Simulation summary

## Hf₃N₂S (space group P6̄m2)
DFT (r2SCAN) results
volume of the conventional unit cell: 79.68 Å³
number of formula units Z: 1

## Ir₂TiMgSb₂ (space group I4̄2d)
DFT (r2SCAN) results
unit cell volume: 473.8 Å³
number of atoms in the cell: 24
volume per atom: 19.74 Å³